Computed values

Compound & Method & Remark & Result \\
\hline
Pnma YScO3(001) on Fm-3m KH(110) & r²SCAN+rVV10 & - & W_sep 1.04 J/m²; shortest film–substrate distance 2.24 Å; interface dipole Δ 1.94 eV \\
YbIn(110) (Pm-3m) covered by Sr(0001) (P63/mmc) & r²SCAN+rVV10 & - & W_sep 1.28 J/m²; shortest film–substrate distance 3.43 Å; work function of the film minus that of the substrate -0.872 eV \\
K3AuO(110) (Pm-3m) covered by KF(100) (Fm-3m), fit 2 & r²SCAN+rVV10 & - & W_sep 0.228 J/m²; shortest film–substrate distance 2.54 Å; interface dipole Δ 0.644 eV \\
PbSe(100) (Fm-3m) covered by SrSe(100) (Fm-3m) & r²SCAN+rVV10 & - & W_sep 0.866 J/m²; shortest film–substrate distance 3.09 Å; interface dipole Δ -0.766 eV \\
Zr(0001) on Ti2N(110) (anti-rutile structure) & r²SCAN+rVV10 & - & W_sep 3.62 J/m²; W_ad (capped at 2γ_metal) 3.62 J/m²; equilibrium contact angle 31.1 deg; separation between the metal and substrate slabs 1.77 Å \\
Nb4O5(101) (P42/nmc) covered by LiZn(100) (Fd-3m) & r²SCAN+rVV10 & - & W_sep 1.80 J/m²; shortest film–substrate distance 1.84 Å; work function of the film minus that of the substrate -0.85 eV \\
ZrO2(111) (Fm-3m) covered by Bi2Se3(0001) (R-3m) & r²SCAN+rVV10 & - & W_sep 0.29 J/m²; shortest film–substrate distance 3.11 Å; interface dipole Δ -0.09 eV \\
InP(110) (F-43m) covered by CaZrO3(001) (Pnma) & r²SCAN+rVV10 & - & W_sep 1.35 J/m²; shortest film–substrate distance 2.14 Å; interface dipole Δ -1.70 eV \\
I41/amd Sn(110) on P-3m1 HfS2(0001) & r²SCAN+rVV10 & this method failed a lab check: work of separation & W_sep 0.34 J/m² \\
Ag2BaSnS4(010) (I222) covered by PtTe2(0001) (P-3m1) & r²SCAN+rVV10 & this method failed a lab check: work of separation & W_sep 0.299 J/m² \\
Si(110) (Fd-3m) covered by Bi4Ge3O12(110) (I-43d) & r²SCAN+rVV10 & - & W_sep 2.09 J/m²; shortest film–substrate distance 1.65 Å; interface dipole Δ -1.12 eV \\
C2/m Al2O3(100) on I4mm Pb2ZrTiO6(110) [perovskite (100)] & r²SCAN+rVV10 & - & W_sep 1.94 J/m²; shortest film–substrate distance 1.94 Å; interface dipole Δ 1.35 eV \\